Ni₂CuAl₃ (P4/mmm) by r2SCAN meta-GGA → heat of formation -0.54 eV/atom
half-Heusler ScPdBi (F-43m), at 300 K by r2SCAN meta-GGA → median mean free path of heat-carrying phonons 77 nm, median group velocity of heat-carrying phonons 2.0 km s⁻¹, median phonon lifetime (heat-carrying modes) 34 ps
cubic Fe(100)/trirutile MgSb₂O₆(001) interface by r²SCAN+rVV10 (remark: this method failed a lab check: work of separation) → ideal work of separation (W_sep) 3.33 J/m2
MgMoN2 (P63/mmc), interstitial H by HSE06 hybrid DFT (remark: further charges may be stable) → (+1/0) level relative to the valence band maximum 0.93 eV, (+1/0) level's depth below the conduction band minimum 0.31 eV
BaNbF₆ (R3̄m) by r2SCAN meta-GGA → magnitude of CQ(Nb) 143 MHz, highest ν_NQR(Nb) 23.8 MHz, Vzz at the F nucleus 4.53 ×10²¹ V/m², electric field gradient asymmetry η at the fluorine nucleus 0.04
CuBiW₂O₈ (P1), (001)-plane biaxial strain: -1% by DFT (PBEsol) → longest Cu bond length in the first coordination shell 1.810 Å, ε⊥ (normal to the (001) plane) 1.238 %
SrAlSiN₃ (P2₁) by r2SCAN meta-GGA (remark: signs depend on the cell's orientation) → Pockels tensor component r22 (electronic part) 0.88 pm/V, Pockels tensor component r61 (electronic part) -0.38 pm/V, Pockels tensor component r41 (electronic part) -0.03 pm/V, Pockels tensor component r63 (electronic part) -0.03 pm/V, Pockels tensor component r52 (electronic part) -0.04 pm/V, Pockels tensor component r32 (electronic part) -0.29 pm/V
Cs2SnF2Br2Cl2 (Fmmm) by r2SCAN meta-GGA → heat of formation -2.09 eV/atom
Zr4C3N (Pm-3m), on the lattice of Ti4C3N by r2SCAN meta-GGA → total EPC strength λ 0.325, mean free path le of conduction electrons at 300 K 20.14 nm
film of fluorite CaF₂(110) on tetragonal AlGaAs₂(100) [zincblende (110)] by r²SCAN+rVV10 with HSE06 band edges → VBM of the film relative to the substrate -5.95 eV, CBM of the film relative to the substrate 1.79 eV
Rb2Pu3ZrO12 (R-3) by r²SCAN+U → net magnetic moment μ 0.33 μ_B/atom
ScRu₂Ge₂ (I4/mmm) by r2SCAN meta-GGA → ε″ (interband, 0.5 eV) 44, ε″ (interband, 0.75 eV) 31, ε″ (interband, 1 eV) 20, ε″ (interband, 1.25 eV) 11, ε″ (interband, 1.5 eV) 12, ε″ (interband, 2 eV) 17